DFT results

Cl$_4$F$_2$K$_2$Pu in P$\bar{1}$ by r²SCAN+U -> mean Bader atomic volume of potassium 21.1 Å3, mean Bader atomic volume of plutonium 17.6 Å3, mean Bader atomic volume of chlorine 34.5 Å3, mean Bader atomic volume of fluorine 17.1 Å3
P$_2$S$_8$Zn$_3$ in P$\bar{4}$n2, hydrogen at an interstitial site, at the defect's most favorable μ limit by r²SCAN with HSE06 band edges -> formation energy for E$_F$ in the middle of the band gap 1.48 eV
C$_4$Ta$_2$Ti$_3$ in C2/m by r2SCAN meta-GGA -> calculated SOC-corrected band gap 0.00 eV
Y0.5La0.5B6 in Pm-3m, random alloy by r2SCAN meta-GGA -> average Y–B nearest-neighbor distance 3.02 Å, average La–B nearest-neighbor distance 3.03 Å
Ag$_2$RuSc$_3$ in P4/mmm by r2SCAN meta-GGA -> bare conduction-electron plasma energy E$_p$ 4.85 eV, lowest bare plasma energy over all polarisations 4.61 eV, lowest plasmon excitation energy 11.59 eV, LSPR quality factor −ε′/ε″ (λ = 633 nm) 0.07, opaque-surface solar absorptance α$_{sol}$ 44 %, light transmittance τ$_v$ of a 10 nm layer 36 %
BaF$_8$Sc$_2$ in C2 by r2SCAN meta-GGA -> bulk elastic modulus 48 GPa
LiNa$_3$O$_6$TeZn in C2, at T = 300 K by r2SCAN meta-GGA -> phonon thermal conductivity along the a axis 3.7 W m⁻¹ K⁻¹, lattice thermal conductivity along [010] 3.6 W m⁻¹ K⁻¹, c-axis lattice thermal conductivity 3.4 W m⁻¹ K⁻¹
Zr3NiIr2ZnGa2 in Amm2, 193Ir Mössbauer spectrum by r2SCAN meta-GGA -> Ir isomer shift relative to Ir metal 1.76 mm/s
Ge$_4$La$_3$Mg$_4$ in Immm by r2SCAN meta-GGA -> orbital-resolved DOS at E$_F$ for La 5d (eV⁻¹ per La atom) 0.97, orbital-resolved DOS at E$_F$ for La 4f (eV⁻¹ per La atom) 0.072, orbital-resolved DOS at E$_F$ for Ge 4s (eV⁻¹ per Ge atom) 0.010, orbital-resolved DOS at E$_F$ for Ge 4p (eV⁻¹ per Ge atom) 0.13
Ba$_2$S$_4$Si in Ama2 by r²SCAN+rVV10 -> conduction-band effective mass along a 0.91 m_0, electron effective mass along b 0.97 m_0, m$_e$*[001] 1.1 m_0
Bi$_2$O$_5$Ti in C2/c by r2SCAN meta-GGA -> electron effective mass 1.10 m_0
AuC4N3 in Ima2 by r²SCAN+D3(BJ) (remark: doubtful: it relaxed to a cell whose proportions differ from the given one's by over 8%) -> minimum optical phonon frequency ω$_{min}$ at the Γ point (imaginary modes negative) -117.8 cm⁻¹
O$_4$SrW in P4/nbm, hydrogen at an interstitial site, at the defect's most favorable μ limit by r²SCAN with HSE06 band edges -> formation energy for E$_F$ in the middle of the band gap 0.71 eV
Ag$_3$Cl$_8$HgNa$_3$ in R$\bar{3}$m by r²SCAN + SOC -> hole-band spin splitting 0.00 meV, valence-band spin-splitting coefficient α 0.00 eV Å, conduction-electron spin splitting 0.00 meV, spin-splitting strength α in the conduction band 0.00 eV Å
NaRaYB2O6 in No. 148 by r2SCAN meta-GGA -> enthalpy of formation -2.99 eV atom⁻¹
InAlWO6 in P-31c, +3% biaxial strain in the (0001) plane, other dimensions held by r2SCAN meta-GGA -> minimum optical phonon frequency ω$_{min}$ at the Γ point (imaginary modes negative) 90.55 cm⁻¹, average high-frequency dielectric constant 4.728, direction-averaged n(0) 2.174, birefringence (n$_e$ − n$_o$) -0.136
3R-NbS2 in R3m, +1.5% shear strain between [11-20] and [1-100] by HSE06+D3(BJ) -> minimum optical phonon frequency ω$_{min}$ at the Γ point (imaginary modes negative) 236.9 cm⁻¹
ZrHfAs2Te2 (010) surface in Imm2, top layer As, then HfZrTe2 by r2SCAN meta-GGA -> average surface stress (f$_{xx}$ + f$_{yy}$)/2 (positive in tension) 0.9 N/m
AlVO4 in F-43m, at 4.5 GPa by GGA-PBEsol -> minimum optical phonon frequency ω$_{min}$ at the Γ point (imaginary modes negative) -117.5 cm⁻¹
OSn in Pmn2$_1$, under biaxial strain of -1% in the (100) plane by rev-vdW-DF2 -> hole eff. mass (directional harmonic avg.) 0.902 m_0, strain energy 0.708 meV/atom, mean in-plane stress σ$_∥$ (positive = tensile) -0.368 GPa
CaGa$_3$LaO$_7$ in Cmm2 by HSE06 hybrid DFT -> high-frequency dielectric constant ε$_∞$ 3.28, index of refraction (n) 1.81, birefringence Δn 0.044, sub-bandgap reflectance 0.083, electronic polarizability 17.2 Å³ per formula unit
TeO3 in R-3c, Ni on Te's site by r²SCAN with HSE06 band edges -> (−1/−2) level relative to the valence band maximum 1.77 eV, (−1/−2) level's depth below the conduction band minimum 1.16 eV
filled skutterudite Fe$_4$P$_{12}$Pr by HSEsol -> bulk elastic modulus 183 GPa
β-N$_4$Si$_3$, antisite silicon on the nitrogen sublattice by HSE06 hybrid DFT -> metastable (+1/0) level relative to the valence band maximum 3.68 eV, metastable (+1/0) level's depth below the conduction band minimum 2.10 eV, metastable (0/−1) level relative to the valence band maximum 2.79 eV, metastable (0/−1) level's depth below the conduction band minimum 2.99 eV